DFT results

ScAsS3 (Pnma) | r2SCAN+rVV10 and r2SCAN | electron Fröhlich coupling constant: 1.59 | e⁻ polaron binding energy: 48 meV | polaronic electron mass: 0.90 m_0 | αh: 1.59 | hole-polaron binding energy Eb: 50 meV | hole polaron effective mass: 1.4 m_0